Calculated properties

formula & space group & case & theory & result \\
\hline
Al$_3$Au$_2$IrTi$_2$Hf & No. 38 & 193Ir Mössbauer spectroscopy & r2SCAN meta-GGA & Ir Mössbauer shift δ (w.r.t. Ir metal) 1.58 mm/s \\
CsTe$_2$O$_6$ & No. 166 & - & r2SCAN shifted to the HSE06 gap & refractive index at 589 nm (E ⊥ c) 2.87; RI at 589 nm (along c) 2.89 \\
LiCoPO$_4$ (lithium cobalt phosphate) & No. 15 & - & r2SCAN+U & principal component of the electric field gradient at the lithium site -0.23 ×10²¹ V/m²; quadrupole asymmetry parameter for lithium 0.05; magnitude of C$_Q$(Li) 0.226 MHz; highest zero-field quadrupole resonance frequency of the Li nuclei 0.113 MHz; principal component of the electric field gradient at the cobalt site -8.35 ×10²¹ V/m²; quadrupole asymmetry parameter for cobalt 1 \\
BiRb$_2$Cs & No. 225 & - & r2SCAN meta-GGA & lowest zone-center optical phonon frequency (negative if imaginary) 39.61 cm-1 \\
NbCo3B2 & P6/mmm & - & r2SCAN meta-GGA & volume-normalized absorption cross section of a small nanosphere in water (400–700 nm) 13 μm²/μm³; volume-normalized absorption cross section of a small nanosphere in water (700–1350 nm) 3.2 μm²/μm³ \\
Mg$_8$AgLu$_2$LiS$_{12}$ & No. 6 & - & r2SCAN meta-GGA & magnetic moment per atom 0.00 μB per atom \\
C22H12MnO8 & P-1 & - & r2SCAN+rVV10 & elastic stiffness C45 -14.9 GPa; elastic stiffness C46 20.3 GPa; elastic stiffness C56 -7.3 GPa \\
AuIrZr$_2$ & No. 123 & - & r2SCAN meta-GGA & E$_{form}$ -0.70 eV/atom \\